DFT results

NdNiGe3 (I4mm) by r²SCAN -> unit-cell volume (Z = 2) 183.7 Å³, volume per atom 18.37 Å³
ScIr2B2 (Fddd) by r²SCAN -> unit-cell volume (40 atoms) 551.6 Å³
W2Ru3Ni (P1) by GGA-PBEsol -> unit-cell volume (6 atoms) 82.67 Å³, volume per atom 13.78 Å³
Ac2Au3Zn (Fmmm) by r²SCAN -> unit-cell volume 1245 Å³, number of atoms in the cell 48
Li2RhAl (F-43m) by r²SCAN -> unit-cell volume 211.7 Å³, number of formula units Z 4, volume per atom 13.23 Å³
NbAs (I4_1md) by PET-MAD-S 1.6 (machine-learned potential) -> unit-cell volume 140.5 Å³, number of formula units Z 4
SrLaFe2N3 (C2) by r²SCAN -> unit-cell volume 467.9 Å³, number of formula units Z 4, volume per atom 16.71 Å³
TaVO5 (Cm) by GGA-PBE -> unit-cell volume (14 atoms) 184.8 Å³
SrUO3 (Pnma) by r2SCAN+U -> unit-cell volume 322.8 Å³, number of formula units Z 4
CuSeO3 (C2/m) by r2SCAN+U+rVV10 -> unit-cell volume (20 atoms) 275.6 Å³
ScAlN2 (R-3m) by r2SCAN+rVV10 -> unit-cell volume (hexagonal axes) 117.2 Å³, number of formula units Z 3, volume per atom 9.770 Å³
TlCl2 (I4_1/a) by r2SCAN+rVV10 -> unit-cell volume (24 atoms) 732.7 Å³
CaTaN2 (R-3m) by GGA-PBEsol -> unit-cell volume (hexagonal axes) 141.5 Å³, number of atoms in the cell 12, volume per atom 11.79 Å³
Hf2NbZn (P4/mmm) by PET-OMAD-S (machine-learned potential) -> unit-cell volume (Z = 1) 74.10 Å³
Al2SbBi (R3m) by PBEsol+D3 -> unit-cell volume (hexagonal axes, Z = 3) 366.5 Å³, volume per atom 30.54 Å³
LiAg3Cl4 (C2/m) by MACE-MPA-0 (machine-learned potential) -> unit-cell volume 338.3 Å³, number of formula units Z 2